Calculated properties

Within r2SCAN and r2SCAN+rVV10, CaNb₂F₁₂ in C2 (remark: signs depend on the cell's orientation) is found to have a r61 (electronic contribution) of -0.08 pm/V, a r22 (electronic contribution) of 0.08 pm/V, a r12 (electronic contribution) of -0.08 pm/V, a r41 (electronic contribution) of 0.00 pm/V, a r52 (electronic contribution) of 0.00 pm/V and a r32 (electronic contribution) of 0.00 pm/V.
Within r2SCAN and r2SCAN+rVV10, Rb₃SmP₂S₈ in P2₁ (remark: signs depend on the cell's orientation) is found to have a r32 (electronic contribution) of -0.18 pm/V, a r22 (electronic contribution) of 0.22 pm/V, a r52 (electronic contribution) of 0.16 pm/V, a r63 (electronic contribution) of 0.15 pm/V, a r12 (electronic contribution) of -0.04 pm/V and a r61 (electronic contribution) of -0.03 pm/V.
Within r2SCAN and r2SCAN+rVV10, Mg3Ga2Se6 in R3 (remark: signs depend on the cell's orientation) is found to have a r11 (electronic contribution) of -2.16 pm/V, a r33 (electronic contribution) of -2.11 pm/V, a r51 (electronic contribution) of 0.55 pm/V, a r13 (electronic contribution) of 0.55 pm/V, a r41 (electronic contribution) of 0.00 pm/V and a r22 (electronic contribution) of 0.00 pm/V.
Within r²SCAN, BaSrY₄O₈ in Pmc2₁ (remark: signs depend on the cell's orientation) is found to have a r33 (electronic contribution) of -0.04 pm/V, a r23 (electronic contribution) of 0.02 pm/V, a r13 (electronic contribution) of 0.01 pm/V, a r51 (electronic contribution) of 0.01 pm/V and a r42 (electronic contribution) of 0.02 pm/V.
CaB₃O₅(OH) in Pna2₁ was studied in r²SCAN (remark: signs depend on the cell's orientation), where its r23 (electronic contribution) equals 0.48 pm/V, its r42 (electronic contribution) equals 0.49 pm/V, its r51 (electronic contribution) equals -0.23 pm/V, its r13 (electronic contribution) equals -0.22 pm/V and its r33 (electronic contribution) equals -0.40 pm/V.
Within r2SCAN and r2SCAN+rVV10, B₂S₂O₉ in C2 (remark: signs depend on the cell's orientation) is found to have a r32 (electronic contribution) of 0.52 pm/V, a r61 (electronic contribution) of -0.56 pm/V, a r43 (electronic contribution) of 0.51 pm/V, a r12 (electronic contribution) of -0.56 pm/V, a r41 (electronic contribution) of -0.30 pm/V and a r22 (electronic contribution) of -0.04 pm/V.
CaGa₂Sb₂O₇ in R32 was studied in r²SCAN (remark: signs depend on the cell's orientation), where its r11 (electronic contribution) equals 0.91 pm/V and its r41 (electronic contribution) equals 0.00 pm/V.
Within r²SCAN, Bi₆TiO₈(PO₄)₂ in C2 (remark: signs depend on the cell's orientation) is found to have a r22 (electronic contribution) of -0.25 pm/V, a r32 (electronic contribution) of -0.07 pm/V, a r43 (electronic contribution) of -0.07 pm/V, a r61 (electronic contribution) of -0.33 pm/V, a r12 (electronic contribution) of -0.34 pm/V and a r63 (electronic contribution) of 0.05 pm/V.
Within r²SCAN, wurtzite-derived Mg2SbN3 in Cmc21 (remark: signs depend on the cell's orientation) is found to have a r33 (electronic contribution) of -0.17 pm/V, a r23 (electronic contribution) of 0.13 pm/V, a r42 (electronic contribution) of 0.12 pm/V, a r51 (electronic contribution) of 0.68 pm/V and a r13 (electronic contribution) of 0.75 pm/V.
Lu₃AlO₆ in Cmc2₁ was studied in r²SCAN (remark: signs depend on the cell's orientation), where its r33 (electronic contribution) equals 0.25 pm/V, its r23 (electronic contribution) equals -0.08 pm/V, its r51 (electronic contribution) equals -0.17 pm/V, its r13 (electronic contribution) equals -0.17 pm/V and its r42 (electronic contribution) equals -0.08 pm/V.
Cu₂MgSiSe₄ in Pmn2₁ was studied in r²SCAN (remark: signs depend on the cell's orientation), where its r33 (electronic contribution) equals -1.17 pm/V, its r23 (electronic contribution) equals 0.38 pm/V, its r42 (electronic contribution) equals 0.38 pm/V, its r13 (electronic contribution) equals -0.18 pm/V and its r51 (electronic contribution) equals -0.17 pm/V.